Calculated properties

r2SCAN+U+rVV10 run on LiTl2FeCl6 (P-3m1) finished: unit cell volume (Z = 1) = 239.0 Å³
rSCAN run on cubic intermetallic TiOs2Sn (Fm-3m, cubic) finished: volume of the conventional unit cell = 249.3 Å³, number of atoms in the cell = 16
r2SCAN meta-GGA run on HfTiPdCu (P4mm) finished: volume of the conventional unit cell (Z = 1) = 64.37 Å³, volume per atom = 16.09 Å³
r2SCAN meta-GGA run on NbMoN2 (P63/mmc) finished: cell volume V = 84.02 Å³, number of formula units Z = 2, volume per atom = 10.50 Å³
PBE+D4+U run on B3 OZn finished: unit cell volume (Z = 4) = 91.27 Å³
r2SCAN meta-GGA run on monoclinic BHP (Cm, monoclinic) finished: volume of the conventional unit cell (60 atoms) = 681.0 Å³
r2SCAN+rVV10+SOC run on tetragonal intermetallic Mg2LuZn4 (I4/mmm, tetragonal) finished: cell volume V = 244.6 Å³, number of formula units Z = 2
OFR2 run on orthorhombic intermetallic CrRh5 (Cmmm, orthorhombic) finished: unit cell volume = 158.4 Å³, number of formula units Z = 2
r2SCAN meta-GGA run on AlC2Hf3 MAX phase finished: unit cell volume (Z = 2) = 182.9 Å³
r2SCAN+U+rVV10 run on FrRaCrF5 (Pmmm) finished: cell volume V = 160.8 Å³, number of formula units Z = 1
DFT (PBEsol) run on rhombohedral Ag2TaNbO6 (silver tantalum niobium oxide) (R3, rhombohedral) finished: unit cell volume (hexagonal axes) = 359.1 Å³, number of formula units Z = 3
DFT (PBEsol) run on Cs4Co2Se3SF2 (Cm) finished: conventional cell volume (Z = 2) = 548.1 Å³
DFT (PBEsol) run on tetragonal intermetallic ReFePdNi5 (P4/mmm, tetragonal) finished: cell volume V (Z = 1) = 93.00 Å³
DFT (PBEsol) run on CdHgSSe (P3m1) finished: unit cell volume (4 atoms) = 107.5 Å³
MACE-MPA-0 (machine-learned potential) run on cubic intermetallic GaMn (Pm-3m, cubic) (remark: not the ground state) finished: cell volume = 27.63 Å³, number of formula units Z = 1
r2SCAN meta-GGA run on hexagonal intermetallic RuIr (P-6m2, hexagonal) finished: volume of the conventional unit cell (Z = 1) = 27.70 Å³